DFT results

Formula; Symmetry; Case; Functional; Result
CMo2Si2Y2; C2/m; -; r²SCAN; bulk modulus K 145 GPa
N2O5Zr4; I4cm; -; r²SCAN; average volume per atom 11.9 Å^3/atom
FeGeMg; P4/nmm; -; r²SCAN; electronic DOS at the Fermi energy 0.41 per eV per atom
AuGeTb; P63mc; (10-10) surface, terminated by half a layer of Tb, with AuGe beneath; r²SCAN; directionally averaged tensile surface stress -0.9 N/m
L21-AlNi2Ti; -; -; HSEsol; magnetization M 0.15 Bohr magnetons per atom
KLuW2O8 (potassium lutetium tungstate); C2/c; -; HSE06+D3; theoretical electronic band gap 5.15 eV
C5H4N4O; P21/c; -; r²SCAN+rVV10 shifted to the HSE06 gap; "n (λ = 589 nm, E at 17° to a) 1.62; refractive index along the b axis at 589 nm 1.96; 589 nm refractive index for polarization 22° off the c-axis 2.16"
ordered LaAl0.5In0.5O3; R-3; -; GGA-PBEsol; extinction coefficient κ (λ = 193 nm) 0.975